HgZnO2 (R-3m); HSE06; total spin moment per formula unit: 0.00 μB
MgV2O5 (#63); r²SCAN; total spin moment per formula unit: 0.00 μB
GaSBr7 (#7); r²SCAN; total spin moment per formula unit: 0.00 μB
Cu3Cd2Ga (#213); r²SCAN; total spin moment per formula unit: 0.00 μB
LiPtSb (#216); r²SCAN+rVV10; total spin moment per formula unit: 0.00 μB
FeB2 (#62); r²SCAN+rVV10; total spin moment per formula unit: 0.00 μB
YMnPaO6 (#149); r²SCAN+U; total spin moment per formula unit: 0.00 μB
Ca3WO6 (#148); r²SCAN; total spin moment per formula unit: 0.00 μB
Sr4AcAsSe4 (#139); r²SCAN+rVV10; total spin moment per formula unit: 0.00 μB
Cu7Zn9 (#221); LDA; total spin moment per formula unit: 0.00 μB
Mn2PtPd (#47); PBE; total spin moment per formula unit: 0.00 μB
SnIBr (#62); r²SCAN+rVV10; total spin moment per formula unit: 0.00 μB
NaLiMgSiTe4 (I-4); HSE06; total spin moment per formula unit: 0.00 μB
Fe3Pd2Ni (Imma); r²SCAN+rVV10 (remark: another spin order may be lower); total spin moment per formula unit: 10.53 μB
Na3Ni5O10Br2 (#1); r²SCAN+rVV10 (remark: the magnetic order is undecided); total spin moment per formula unit: 0.00 μB
Cs2Sn2O3 (#199); r²SCAN; total spin moment per formula unit: 0.00 μB
trigonal Cr2S3; r²SCAN (remark: the magnetic order is undecided); total spin moment per formula unit: 1.5 μB
Mn3CuIn4 (#139); BEEF-vdW (remark: not the ground state); total spin moment per formula unit: 9.81 μB
H-phase Ti2CS; r²SCAN; total spin moment per formula unit: 0.00 μB
SnTaS2 (#166); r²SCAN; total spin moment per formula unit: 0.00 μB
FePt4Zn (#123); HSE06 (remark: another spin order may be lower); total spin moment per formula unit: 3.96 μB
Ni5Mn2O8 (Immm); r²SCAN+U; total spin moment per formula unit: 6.0 μB
Ag4TeSe2 (#12); r²SCAN; total spin moment per formula unit: 0.00 μB
BaSr2Nb2O8 (R-3m); HSE06; total spin moment per formula unit: 0.00 μB
Mg2(SO4)S (#12); r²SCAN+rVV10; total spin moment per formula unit: 0.00 μB
CdMnZnTe3 (#44); r²SCAN (remark: other calculations of this phase find no net moment); total spin moment per formula unit: 5.00 μB
AgZnNi2F8 (#12); r²SCAN+U; total spin moment per formula unit: 0.00 μB
LiLaPtSn (#216); PBE; total spin moment per formula unit: 0.00 μB
NaLi2B2O4F (#72); r²SCAN; total spin moment per formula unit: 0.00 μB
Co2NiAl (P-6m2); MS2 (remark: another spin order may be lower); total spin moment per formula unit: 3.68 μB
Ag3InHfO5 (#12); r²SCAN; total spin moment per formula unit: 0.00 μB
CaY7Si8Te24 (#146); r²SCAN; total spin moment per formula unit: 0.00 μB